DFT results

Pd$_{2}$Pt$_{3}$Ni$_{2}$ (I4mm, No. 107) / PBEsol+DMFT / linear specific heat coefficient γ 47.852 mJ/(mol K²)
Zr4Re2N (Fd-3m) / r²SCAN / energy above the convex hull 68 meV/atom / cohesive energy 6.82 eV/atom / DOS(E$_{F}$) 0.62 per eV per atom / bare Sommerfeld coefficient 10.22 mJ/(mol K²) / density 10.42 g cm⁻³ / formation energy E$_{f}$ calculated with spin–orbit coupling (SOC) -0.719 eV/atom
C40 TiSi$_{2}$ / r²SCAN / energy above the convex hull 38 meV/atom / cohesive energy 5.18 eV/atom / DOS(E$_{F}$) 0.39 per eV per atom / bare Sommerfeld coefficient 2.76 mJ/(mol K²) / density 4.12 g cm⁻³ [experimental value: TiSi2 (Fddd): density 4.1 g/cm³; TiSi2 (face-centred orthorhombic, Fddd): Sommerfeld coefficient 3.36 mJ/(mol K²) (single crystal, low-temperature heat capacity)]
wolframite-type ScTaO$_{4}$ / r²SCAN / average linear thermal expansion coefficient at 300 K 3.760 ppm/K / average Grüneisen parameter at 300 K 0.809 / C$_{p}$ at 300 K 111.90 J/(mol K) / entropy at 298.15 K 104.58 J/(mol K)
ScNbCo2 (P4/mmm), (110) surface, 6.4 Å film / PBEsol+DMFT / linear specific heat coefficient γ 11.560 mJ/(mol K²)
Rb$_{2}$Na(CO$_{3}$)$_{2}$ (R$\bar{3}$m, No. 166) / r²SCAN / energy above the convex hull 15 meV/atom / cohesive energy 4.90 eV/atom / DOS(E$_{F}$) 0.64 per eV per atom / bare Sommerfeld coefficient 16.6 mJ/(mol K²) / density 3.23 g cm⁻³
NaTiVTe$_{4}$ (P1, No. 1) / r2SCAN+rVV10 / energy above the convex hull 25 meV/atom / cohesive energy 3.77 eV/atom / DOS(E$_{F}$) 0.33 per eV per atom / bare Sommerfeld coefficient 5.46 mJ/(mol K²) / density 5.26 g cm⁻³ / formation energy E$_{f}$ calculated with spin–orbit coupling (SOC) -0.770 eV/atom
Zr$_{6}$CoS$_{2}$ (Pnnm, No. 58) / r²SCAN / energy above the convex hull 0.0 meV/atom / cohesive energy 5.88 eV/atom / DOS(E$_{F}$) 0.80 per eV per atom / bare Sommerfeld coefficient 17.01 mJ/(mol K²) / density 6.52 g cm⁻³